Simulation summary

Within r2SCAN+U+rVV10, CdMn$_5$Cl$_{12}$ (space group C2/m) is found to have an effective mass of electrons along the crystallographic b axis of 1.3 mₑ and a m$_e$*[100] of 1.3 mₑ. C$_4$H$_8$CdO$_6$ (space group P2$_1$/c) was studied in r2SCAN+rVV10, where its CB effective mass m$_e$* at 9° from the a* direction equals 0.76 mₑ, its electron effective mass at 9° from the c axis equals 0.96 mₑ and its effective mass of electrons along the crystallographic b axis equals 1.1 mₑ. Li2YPuTe4 (space group P2/m) was studied in r2SCAN+rVV10, where its conduction-band effective mass at 5° from the normal to the (001) plane equals 5.2 mₑ, its effective mass of electrons along the crystallographic b axis equals 13 mₑ and its electron m* at 5° relative to the a axis equals 20 mₑ. Within r2SCAN meta-GGA, Cu(O2)F (space group Pmn21) is found to have an electron effective mass along c of 0.86 mₑ, an effective mass of electrons along the crystallographic b axis of 1.1 mₑ and a m$_e$*[100] of 2.2 mₑ.